Computed values

## Zn contact on ZnS(110)
r2SCAN with HSE06 band edges results
remark: this method failed a lab check: a barrier's change between two contacts on one III–V crystal; this method failed a lab check: a barrier's change between two nitrides or other such compounds on Si or Ge
electron barrier: 1.30 eV
hole barrier: 2.05 eV